Computed values

GeSn4S7Se3 (P3m1) was studied in r2SCAN+rVV10, where its volume of the conventional unit cell equals 350.2 Å³ and its number of formula units Z equals 1.
Within r²SCAN, Sc2Zr2O7 (C2/m) is found to have a volume of the conventional unit cell of 323.9 Å³, a number of atoms in the cell of 22 and a volume per atom of 14.72 Å³.
NbOI2 (niobium oxydiiodide) (C2, No. 5) was studied in PBE, where its volume of the conventional unit cell (16 atoms) equals 506.7 Å³.
Within revPBE, MgY2NiLi (Cmmm) is found to have a volume of the conventional unit cell of 475.1 Å³ and a number of atoms in the cell of 20.
Within r²SCAN, calcium yttrium germanide (Ca3Y2Ge5) (Cmcm, No. 63) is found to have a volume of the conventional unit cell of 949.2 Å³ and a number of formula units Z of 4.
hafnium germanide (Hf2Ge) (I4/mcm, No. 140) was studied in PBE, where its volume of the conventional unit cell (Z = 4) equals 235.6 Å³ and its volume per atom equals 19.63 Å³.
ordered Hf0.75Zr0.25 (Cmmm, No. 65) was studied in PBEsol, where its volume of the conventional unit cell equals 173.7 Å³ and its number of atoms in the cell equals 8.
Within PET-MAD-S 1.6 (machine-learned potential), TaV5C3 (R3) is found to have a volume of the conventional unit cell (hexagonal axes) of 305.8 Å³ and a number of atoms in the cell of 27.